Calculated properties

Compound; Symmetry; Functional; Result
Na3TaSe4; I-42m, no. 121; HISS; unit cell volume (16 atoms) 517.1 Å³
lutetium(III) oxide; Pbcn, no. 60; SevenNet-0 (machine-learned potential); "unit cell volume 264.0 Å³; number of atoms in the cell 20"
Bi6IrO12; R-3, no. 148; r²SCAN; "unit cell volume (hexagonal axes, Z = 3) 864.7 Å³; volume per atom 15.17 Å³"
BaNbV2O8; C2/m; r2SCAN+U; "unit cell volume 387.4 Å³; number of formula units Z 2"
PtNiGe2; Pmn21; optB88-vdW; "unit cell volume 125.6 Å³; number of atoms in the cell 8"
In2Al5P3As4; R3m, no. 160; MACE-MPA-0+D3(BJ) (machine-learned potential); unit cell volume (hexagonal axes, Z = 3) 971.6 Å³
BeZn3Cd6S2Te8; P1; GGA-PBEsol; "unit cell volume 574.5 Å³; number of atoms in the cell 20; volume per atom 28.73 Å³"
rubidium hexafluorozirconate; Fm-3m, no. 225; r2SCAN0; "unit cell volume (Z = 4) 682.9 Å³; volume per atom 18.97 Å³"
Mn2Pd8In; C2/m, no. 12; r²SCAN; "unit cell volume 336.4 Å³; number of atoms in the cell 22"
Sr5AgO6; C2/m, no. 12; GGA-PBEsol; "unit cell volume 387.4 Å³; number of atoms in the cell 24; volume per atom 16.14 Å³"
KTaW2O9; P3m1, no. 156; r²SCAN; "unit cell volume 176.0 Å³; number of formula units Z 1; volume per atom 13.54 Å³"
Ca2ScRh4Sb3; P-4m2, no. 115; r²SCAN; "unit cell volume (Z = 1) 208.3 Å³; volume per atom 20.83 Å³"